Simulation summary

Be2SnSiAs4 (No. 82), electron carriers | HSE06 + spin-orbit coupling | S (600 K, doping 1e+18 cm⁻³): -467 μV/K | S (600 K, doping 1e+19 cm⁻³): -276 μV/K | S (600 K, doping 1e+20 cm⁻³): -136 μV/K | S (600 K, doping 1e+21 cm⁻³): -82 μV/K
TiNb3O6 (No. 148), electron carriers | r²SCAN+U + spin-orbit coupling (remark: The undoped crystal's own electrons and holes change the coefficient by 10 μV/K or more up to 10¹⁸ per cm³ at 600 K and up to 10²⁰ at 900 K, and the second set's often at heavier doping and lower temperature too. Those values, of which some even have their sign reversed, hang on the gap, and on giving electrons and holes the same relaxation time. HSE06 gives these bands a gap of 1.36 eV) | S (600 K, doping 1e+18 cm⁻³): -368 μV/K | S (600 K, doping 1e+19 cm⁻³): -558 μV/K | S (600 K, doping 1e+20 cm⁻³): -367 μV/K | S (600 K, doping 1e+21 cm⁻³): -166 μV/K
eitelite Na2Mg(CO3)2, holes | HSE06 + spin-orbit coupling (remark: The holes are so heavy that they may hop rather than move in bands, which the calculation assumes) | S (600 K, doping 1e+18 cm⁻³): 863 μV/K | S (600 K, doping 1e+19 cm⁻³): 664 μV/K | S (600 K, doping 1e+20 cm⁻³): 466 μV/K | S (600 K, doping 1e+21 cm⁻³): 266 μV/K
Zr2InC MAX phase (P63/mmc), electrons | HSE06 + spin-orbit coupling | S (600 K, doping 1e+18 cm⁻³): 2 μV/K | S (600 K, doping 1e+19 cm⁻³): 2 μV/K | S (600 K, doping 1e+20 cm⁻³): 2 μV/K
ScInO3 (No. 62), electron carriers | HSE06 + spin-orbit coupling | S (600 K, doping 1e+18 cm⁻³): -471 μV/K | S (600 K, doping 1e+19 cm⁻³): -276 μV/K | S (600 K, doping 1e+20 cm⁻³): -108 μV/K
Li2UMo2O10 (No. 2), electron carriers | r²SCAN + spin-orbit coupling (remark: The electrons are so heavy that they may hop rather than move in bands, which the calculation assumes) | S (600 K, doping 1e+18 cm⁻³): -794 μV/K | S (600 K, doping 1e+19 cm⁻³): -595 μV/K | S (600 K, doping 1e+20 cm⁻³): -396 μV/K | S (600 K, doping 1e+21 cm⁻³): -194 μV/K
HfZr2Pd4Sb4 (No. 121), electron carriers | r²SCAN + spin-orbit coupling (remark: The undoped crystal's own electrons and holes change the coefficient by 10 μV/K or more up to 10¹⁸ per cm³ at 600 K and up to 10¹⁹ at 900 K, and the second set's often at heavier doping and lower temperature too. Those values hang on the gap, and on giving electrons and holes the same relaxation time. HSE06 gives these bands a gap of 0.77 eV) | S (600 K, doping 1e+18 cm⁻³): -570 μV/K | S (600 K, doping 1e+19 cm⁻³): -399 μV/K | S (600 K, doping 1e+20 cm⁻³): -238 μV/K | S (600 K, doping 1e+21 cm⁻³): -103 μV/K
La4N2S3 (C2/m), holes | HSE06 + spin-orbit coupling | S (600 K, doping 1e+18 cm⁻³): 680 μV/K | S (600 K, doping 1e+19 cm⁻³): 482 μV/K | S (600 K, doping 1e+20 cm⁻³): 289 μV/K | S (600 K, doping 1e+21 cm⁻³): 133 μV/K
CuBC4N4 (P-43m), electrons | r²SCAN + spin-orbit coupling | S (600 K, doping 1e+18 cm⁻³): -856 μV/K | S (600 K, doping 1e+19 cm⁻³): -658 μV/K | S (600 K, doping 1e+20 cm⁻³): -460 μV/K | S (600 K, doping 1e+21 cm⁻³): -263 μV/K
Ca2MgMoN4 (No. 31), electron carriers | r²SCAN + spin-orbit coupling | S (600 K, doping 1e+18 cm⁻³): -719 μV/K | S (600 K, doping 1e+19 cm⁻³): -520 μV/K | S (600 K, doping 1e+20 cm⁻³): -323 μV/K | S (600 K, doping 1e+21 cm⁻³): -136 μV/K
Hg2CdZnS4 (I-42m), electrons | HSE06 + spin-orbit coupling | S (600 K, doping 1e+18 cm⁻³): -327 μV/K | S (600 K, doping 1e+19 cm⁻³): -149 μV/K | S (600 K, doping 1e+20 cm⁻³): -47 μV/K
AgBi2S3Cl (No. 11), electron carriers | HSE06 + spin-orbit coupling | S (600 K, doping 1e+18 cm⁻³): -528 μV/K | S (600 K, doping 1e+19 cm⁻³): -334 μV/K | S (600 K, doping 1e+20 cm⁻³): -171 μV/K | S (600 K, doping 1e+21 cm⁻³): -56 μV/K
Y2ScIn3Te6 (No. 12), electron carriers | HSE06 + spin-orbit coupling | S (600 K, doping 1e+18 cm⁻³): 7 μV/K | S (600 K, doping 1e+19 cm⁻³): -23 μV/K | S (600 K, doping 1e+20 cm⁻³): -178 μV/K | S (600 K, doping 1e+21 cm⁻³): -93 μV/K
HfGe2F8 (No. 12), electron carriers | r²SCAN + spin-orbit coupling | S (600 K, doping 1e+18 cm⁻³): -715 μV/K | S (600 K, doping 1e+19 cm⁻³): -517 μV/K | S (600 K, doping 1e+20 cm⁻³): -319 μV/K | S (600 K, doping 1e+21 cm⁻³): -125 μV/K
Ca2BN2H (No. 62), electron carriers | r²SCAN + spin-orbit coupling | S (600 K, doping 1e+18 cm⁻³): -684 μV/K | S (600 K, doping 1e+19 cm⁻³): -486 μV/K | S (600 K, doping 1e+20 cm⁻³): -291 μV/K | S (600 K, doping 1e+21 cm⁻³): -117 μV/K
CaMg2As2 (No. 164), electron carriers | r²SCAN + spin-orbit coupling | S (600 K, doping 1e+18 cm⁻³): -640 μV/K | S (600 K, doping 1e+19 cm⁻³): -442 μV/K | S (600 K, doping 1e+20 cm⁻³): -247 μV/K | S (600 K, doping 1e+21 cm⁻³): -80 μV/K
Ag3TaSe2S2 (No. 35), electron carriers | HSE06 + spin-orbit coupling | S (600 K, doping 1e+18 cm⁻³): -699 μV/K | S (600 K, doping 1e+19 cm⁻³): -501 μV/K | S (600 K, doping 1e+20 cm⁻³): -305 μV/K | S (600 K, doping 1e+21 cm⁻³): -116 μV/K
Bi4O4Se3 (No. 38), holes | r²SCAN + spin-orbit coupling (remark: The undoped crystal's own electrons and holes change the coefficient by 10 μV/K or more up to 10¹⁹ per cm³ at 600 K and up to 10¹⁹ at 900 K, and the second set's often at heavier doping and lower temperature too. Those values hang on the gap, and on giving electrons and holes the same relaxation time. r2SCAN usually makes a gap too narrow. HSE06 gives these bands a gap of 0.71 eV) | S (600 K, doping 1e+18 cm⁻³): 231 μV/K | S (600 K, doping 1e+19 cm⁻³): 356 μV/K | S (600 K, doping 1e+20 cm⁻³): 182 μV/K | S (600 K, doping 1e+21 cm⁻³): 27 μV/K
IrP3O9 (P-1), electrons | r²SCAN + spin-orbit coupling | S (600 K, doping 1e+18 cm⁻³): -735 μV/K | S (600 K, doping 1e+19 cm⁻³): -537 μV/K | S (600 K, doping 1e+20 cm⁻³): -340 μV/K | S (600 K, doping 1e+21 cm⁻³): -148 μV/K
RhPO4 (No. 74), holes | HSE06 + spin-orbit coupling | S (600 K, doping 1e+18 cm⁻³): 753 μV/K | S (600 K, doping 1e+19 cm⁻³): 555 μV/K | S (600 K, doping 1e+20 cm⁻³): 357 μV/K | S (600 K, doping 1e+21 cm⁻³): 165 μV/K
Ca5Si2N6 (No. 12), electron carriers | HSE06 + spin-orbit coupling | S (600 K, doping 1e+18 cm⁻³): -649 μV/K | S (600 K, doping 1e+19 cm⁻³): -451 μV/K | S (600 K, doping 1e+20 cm⁻³): -256 μV/K | S (600 K, doping 1e+21 cm⁻³): -91 μV/K
Ba2Ag2HfSe5 (No. 12), holes | r²SCAN + spin-orbit coupling (remark: The undoped crystal's own electrons and holes change the coefficient by 10 μV/K or more up to 10¹⁸ per cm³ at 600 K and up to 10¹⁹ at 900 K, and the second set's often at heavier doping and lower temperature too. Those values, of which some even have their sign reversed, hang on the gap, and on giving electrons and holes the same relaxation time. r2SCAN usually makes a gap too narrow. HSE06 gives these bands a gap of 0.85 eV) | S (600 K, doping 1e+18 cm⁻³): 294 μV/K | S (600 K, doping 1e+19 cm⁻³): 302 μV/K | S (600 K, doping 1e+20 cm⁻³): 137 μV/K | S (600 K, doping 1e+21 cm⁻³): 60 μV/K
BaHfV2O8 (No. 164), holes | HSE06 + spin-orbit coupling | S (600 K, doping 1e+18 cm⁻³): 719 μV/K | S (600 K, doping 1e+19 cm⁻³): 521 μV/K | S (600 K, doping 1e+20 cm⁻³): 325 μV/K | S (600 K, doping 1e+21 cm⁻³): 153 μV/K
B1 BaO, electron carriers | HSE06 + spin-orbit coupling | S (600 K, doping 1e+18 cm⁻³): -602 μV/K | S (600 K, doping 1e+19 cm⁻³): -405 μV/K | S (600 K, doping 1e+20 cm⁻³): -214 μV/K | S (600 K, doping 1e+21 cm⁻³): -69 μV/K